| crystal | space group | method | result |
|---|---|---|---|
| tetragonal Nb2Co2InSb | No. 122 | r2SCAN shifted to the HSE06 gap | calculated absorption onset relative to the band gap 0.20 eV; direct-transition absorption onset at α = 10 × 10⁴ cm⁻¹ 1.73 eV; direct contribution to the absorption coefficient at 589 nm 41 per μm; photovoltaic efficiency limit of a 0.5 μm film from direct optical transitions 26.2 % |
| monoclinic CsVOBr4 | No. 5 | r2SCAN+rVV10 shifted to the HSE06 gap | calculated absorption onset relative to the band gap 0.03 eV; direct-transition absorption onset at α = 10 × 10⁴ cm⁻¹ 2.37 eV; direct contribution to the absorption coefficient at 589 nm 2.2 per μm; photovoltaic efficiency limit of a 0.5 μm film from direct optical transitions 23.5 % |
| rhombohedral NaMg4As3 | No. 166 | r2SCAN shifted to the HSE06 gap | calculated absorption onset relative to the band gap 0.17 eV; direct-transition absorption onset at α = 10 × 10⁴ cm⁻¹ 2.92 eV; direct contribution to the absorption coefficient at 589 nm 1.7 per μm; photovoltaic efficiency limit of a 0.5 μm film from direct optical transitions 23.0 % |
| NaBiGeS3 | P21/m | r2SCAN shifted to the HSE06 gap + SOC | calculated absorption onset relative to the band gap 0.27 eV; direct contribution to the absorption coefficient at 589 nm 11 per μm; photovoltaic efficiency limit of a 0.5 μm film from direct optical transitions 24.3 % |
| orthorhombic K8Sb2Te | No. 71 | r2SCAN+rVV10 shifted to the HSE06 gap | calculated absorption onset relative to the band gap 0.21 eV; direct-transition absorption onset at α = 10 × 10⁴ cm⁻¹ 2.16 eV; direct contribution to the absorption coefficient at 589 nm 8.6 per μm; photovoltaic efficiency limit of a 0.5 μm film from direct optical transitions 28.1 % |
| Sr2CdPuO6 | P21/c | r2SCAN shifted to the HSE06 gap | calculated absorption onset relative to the band gap 0.11 eV; direct-transition absorption onset at α = 10 × 10⁴ cm⁻¹ 4.08 eV; direct contribution to the absorption coefficient at 589 nm 0.00 per μm; photovoltaic efficiency limit of a 0.5 μm film from direct optical transitions 4.1 % |
| monoclinic Na3La2CeTe6 | No. 12 | r2SCAN+rVV10 shifted to the HSE06 gap | calculated absorption onset relative to the band gap 1.16 eV; direct-transition absorption onset at α = 10 × 10⁴ cm⁻¹ 3.71 eV; direct contribution to the absorption coefficient at 589 nm 0.00 per μm; photovoltaic efficiency limit of a 0.5 μm film from direct optical transitions 4.5 % |
| Y3BiRu4O14 | R-3m | r2SCAN shifted to the HSE06 gap | calculated absorption onset relative to the band gap 0.16 eV; direct-transition absorption onset at α = 10 × 10⁴ cm⁻¹ 1.73 eV; direct contribution to the absorption coefficient at 589 nm 31 per μm; photovoltaic efficiency limit of a 0.5 μm film from direct optical transitions 26.1 % |
| tetragonal CsK2MnH6 | No. 139 | r2SCAN shifted to the HSE06 gap | calculated absorption onset relative to the band gap 1.42 eV; direct-transition absorption onset at α = 10 × 10⁴ cm⁻¹ 4.40 eV; direct contribution to the absorption coefficient at 589 nm 0.037 per μm; photovoltaic efficiency limit of a 0.5 μm film from direct optical transitions 4.3 % |
| trigonal CsRbNaBi | No. 164 | r2SCAN+rVV10 shifted to the HSE06 gap | calculated absorption onset relative to the band gap 0.27 eV; direct-transition absorption onset at α = 10 × 10⁴ cm⁻¹ 1.73 eV; direct contribution to the absorption coefficient at 589 nm 29 per μm; photovoltaic efficiency limit of a 0.5 μm film from direct optical transitions 12.4 % |
| C6H4CuNO2 | Fdd2 | r2SCAN+rVV10 shifted to the HSE06 gap | calculated absorption onset relative to the band gap 0.01 eV; direct contribution to the absorption coefficient at 589 nm 0.00 per μm; photovoltaic efficiency limit of a 0.5 μm film from direct optical transitions 13.6 % |
| tetragonal Rb2NpI5Cl | No. 107 | r2SCAN+rVV10 shifted to the HSE06 gap | calculated absorption onset relative to the band gap 0.09 eV; direct-transition absorption onset at α = 10 × 10⁴ cm⁻¹ 3.19 eV; direct contribution to the absorption coefficient at 589 nm 0.00 per μm; photovoltaic efficiency limit of a 0.5 μm film from direct optical transitions 16.6 % |
| rhombohedral LaZnGeBr | No. 166 | r2SCAN+rVV10 shifted to the HSE06 gap | calculated absorption onset relative to the band gap 0.50 eV; direct-transition absorption onset at α = 10 × 10⁴ cm⁻¹ 1.85 eV; direct contribution to the absorption coefficient at 589 nm 39 per μm; photovoltaic efficiency limit of a 0.5 μm film from direct optical transitions 17.1 % |
| monoclinic Y2Br2F | No. 12 | r2SCAN+rVV10 shifted to the HSE06 gap | calculated absorption onset relative to the band gap 0.15 eV; direct-transition absorption onset at α = 10 × 10⁴ cm⁻¹ 1.36 eV; direct contribution to the absorption coefficient at 589 nm 27 per μm; photovoltaic efficiency limit of a 0.5 μm film from direct optical transitions 27.7 % |
| monoclinic TiS2Cl2 | No. 12 | r2SCAN+rVV10 shifted to the HSE06 gap | calculated absorption onset relative to the band gap 0.09 eV; direct-transition absorption onset at α = 10 × 10⁴ cm⁻¹ 3.27 eV; direct contribution to the absorption coefficient at 589 nm 1.5 per μm; photovoltaic efficiency limit of a 0.5 μm film from direct optical transitions 19.1 % |
| monoclinic K2PtS15 | No. 9 | r2SCAN+rVV10 shifted to the HSE06 gap | calculated absorption onset relative to the band gap 0.06 eV; direct-transition absorption onset at α = 10 × 10⁴ cm⁻¹ 2.80 eV; direct contribution to the absorption coefficient at 589 nm 0.00 per μm; photovoltaic efficiency limit of a 0.5 μm film from direct optical transitions 8.2 % |